compound  symmetry  system  theory  result  lab value
TiCuGaAl  Pmmm  on the lattice of HfCuGaAl  PBEsol+DMFT  Sommerfeld coefficient γ 5.144 mJ/(mol K²)  -
HfMoZr₄N₆  Pm  +2.4% uniaxial strain along [001], other dimensions held  PBEsol+DMFT  Sommerfeld coefficient γ 9.60 mJ/(mol K²)  -
LaMnSbO₆  P312  -  r²SCAN+U  S_vib at 50 K 12.6 J/(mol K); S_vib at 100 K 42.3 J/(mol K); S_vib at 200 K 108.0 J/(mol K); S_vib at 298 K 167.4 J/(mol K); S_vib at 600 K 299.7 J/(mol K); S_vib at 1000 K 408.6 J/(mol K)  -
Pd2Si  P-62m  -  r²SCAN  E_above_hull 0.0 meV/atom; cohesive energy per atom 4.97 eV/atom; density of states at the Fermi level 0.19 per eV per atom; unenhanced Sommerfeld coefficient γ 1.38 mJ/(mol K²); mass per unit volume 9.45 g/cm3  Sommerfeld coefficient 1.659 mJ/(mol K²) (low-temperature specific heat), density 9.46 g/cm³ (hexagonal, large cell)